Computed values

NpY$_{2}$Ca$_{3}$N$_{6}$ in No. 12 was studied in r2SCAN, where its mean atomic volume equals 15 Å^3/atom.